r2SCAN meta-GGA run on Ca₈Zn₃Ag [P422] (remark: doubtful: the k-mesh, or the interpolation on it, may be too coarse) finished: a-axis lattice constant = 7.456 Å, c lattice constant = 6.694 Å
DFT (PBEsol) run on Gd₂Co₂B₃C [P1], 3 GPa finished: a-axis lattice constant = 3.729 Å, b lattice parameter = 3.786 Å, c lattice constant = 7.289 Å, density = 7.799 g/cm3, ⟨d_NN⟩ = 1.919 Å, shortest Gd–neighbor distance in the first coordination shell = 2.630 Å
DFT (PBEsol) run on IrNi₇ [Fm3̄m] finished: a-axis lattice constant = 7.047 Å, density = 11.45 g/cm3, ⟨d_NN⟩ = 2.491 Å, shortest Ir–neighbor distance in the first coordination shell = 2.491 Å, longest Ir bond length in the first coordination shell = 2.491 Å
revPBE run on Ba4Ge3S9Cl2 [P63] finished: a-axis lattice constant = 10.176 Å, c lattice constant = 12.404 Å; vs measured: a = 9.82, c = 12.054 Å (hexagonal)
r2SCAN meta-GGA run on bct Si [I4/mmm], -0.75% [001] uniaxial strain finished: a-axis lattice constant = 6.660 Å, c lattice constant = 3.813 Å, density = 2.206 g/cm3, ⟨d_NN⟩ = 2.335 Å, shortest Si–neighbor distance in the first coordination shell = 2.335 Å, longest Si bond length in the first coordination shell = 2.377 Å; vs measured: unstrained Si (diamond cubic, Fd-3m): density = 2329 kg/m³ (298 K)
rVV10 run on Fe3GeTe2 [P63/mmc] finished: a-axis lattice constant = 4.069 Å, c lattice constant = 16.64 Å, density = 6.897 g/cm3, ⟨d_NN⟩ = 2.485 Å; vs measured: a = 3.991 Å (hexagonal), density = 7.3 g/cm³ (hexagonal, calculated from X-ray cell)
r2SCAN+rVV10 run on PtSnMoS₆ [P3m1] finished: a-axis lattice constant = 3.497 Å, c lattice constant = 17.01 Å, density = 5.548 g/cm3, ⟨d_NN⟩ = 2.457 Å
HSE06 hybrid DFT run on GeO₂ [Ima2] (remark: doubtful: two programs disagree under PBEsol) finished: a-axis lattice constant = 10.83 Å, b lattice parameter = 8.478 Å